Simulation summary

## AlIn$_{2}$I$_{5}$ (C2/m)
r²SCAN results
volume of the conventional unit cell: 1438 Å³
number of formula units Z: 4

## BiLi$_{2}$Cs (R$\bar{3}$m)
r2SCAN+rVV10 results
unit-cell volume (hexagonal axes): 793.9 Å³
number of formula units Z: 6
volume per atom: 33.08 Å³